DFT results

- trigonal WAl2Ba3O9 in P-3m1: vdW-DF3-opt1 (remark: doubtful) mh* (harmonic average over directions) 1.307 m_e
- monoclinic Ba4AsSe2F in P2/m: r2SCAN meta-GGA mh* (harmonic average over directions) 0.495 m_e
- orthorhombic TaPbNO2 in Imma, on the lattice of BaTaNO2: DFT (PBEsol) mh* (harmonic average over directions) 0.327 m_e
- monoclinic Hg2Zn3MgTe6 in C2, +0.8% biaxial strain in the (001) plane: r2SCAN meta-GGA mh* (harmonic average over directions) 0.203 m_e, strain-induced change in total energy 0.645 meV per atom, average in-plane stress (tensile positive) 0.419 GPa
- 4H-zinc sulfide: GLLB-SC mh* (harmonic average over directions) 0.445 m_e [measured: ZnS (phase not stated): hole mass = 0.59 m_e]
- monoclinic C4H12Ag2N4O8Pt in P21/c, at 0.5 GPa: r²SCAN+D3(BJ) (remark: doubtful) mh* (harmonic average over directions) 0.998 m_e
- orthorhombic TiHf2SiO8 in Cmm2, -3% biaxial strain in the (001) plane, other dimensions held: DFT-LDA mh* (harmonic average over directions) 2.039 m_e
- monoclinic Nb2Mg2O7 in C2/m: DFT (PBEsol) mh* (harmonic average over directions) 1.539 m_e, polycrystalline shear modulus in the Voigt-Reuss-Hill approximation 33.12 GPa, Young's modulus (Voigt–Reuss–Hill average) 90.10 GPa, VRH Poisson's ratio 0.360, aggregate compressional wave velocity VP 6.248 km/s
- La2FeAlO6 in I4/m: DFT (PBEsol) (remark: not the ground state) mh* (harmonic average over directions) 1.513 m_e, largest local magnetic moment (spin contribution) 3.872 Bohr magnetons
- trigonal Ga7InSe7S in P3m1: rev-vdW-DF2 mh* (harmonic average over directions) 0.205 m_e
- zinc-blende beryllium sulfide in F-43m, +1.5% biaxial strain in the (111) plane, other dimensions held: mBJ mh* (harmonic average over directions) 0.580 m_e
- triclinic Sc2Si4O11 in P-1, at 6 GPa: r²SCAN+D3(BJ) mh* (harmonic average over directions) 2.416 m_e
- InAl2GaAs2Sb2 in P1: EV93 mh* (harmonic average over directions) 0.165 m_e
- InPS in C2/m: r²SCAN+D3(BJ) mh* (harmonic average over directions) 1.046 m_e, polycrystalline shear modulus in the Voigt-Reuss-Hill approximation 12.31 GPa, Young's modulus (Voigt–Reuss–Hill average) 31.15 GPa, VRH Poisson's ratio 0.266, aggregate compressional wave velocity VP 3.124 km/s
- monoclinic InBiNa2Te4 in P2/m: r2SCAN meta-GGA mh* (harmonic average over directions) 0.610 m_e
- Al2SnSi3O11 in P1: r²SCAN+D3(BJ) mh* (harmonic average over directions) 3.801 m_e, polycrystalline shear modulus in the Voigt-Reuss-Hill approximation 33.39 GPa, Young's modulus (Voigt–Reuss–Hill average) 84.13 GPa, highest phonon frequency at q = 0 for the cell used in the calculation 1119 1/cm, VRH Poisson's ratio 0.260